Computed values

Crystal  Symmetry  Method  Result
K3LiBr4  No. 221  PBE  cell volume 276.6 Å³; number of formula units Z 1; volume per atom 34.57 Å³
LiHf2Os3Si3  No. 38  r2SCAN  conventional cell volume (Z = 2) 266.9 Å³; volume per atom 14.83 Å³
Cu3Al  C2  r²SCAN+rVV10  unit cell volume (24 atoms) 287.8 Å³
LaYRu2Ge2Si4  No. 38  r2SCAN  cell volume V (20 atoms) 362.9 Å³
rock salt scandium nitride  -  rVV10  volume of the conventional unit cell 92.85 Å³; number of atoms in the cell 8
La3ScS  No. 221  LDA  unit cell volume (Z = 1) 160.5 Å³
LiZn2InSe4  I-42m  PBE  cell volume V (16 atoms) 400.7 Å³
Au3Cu5  No. 65  PBEsol  cell volume V (Z = 2) 220.1 Å³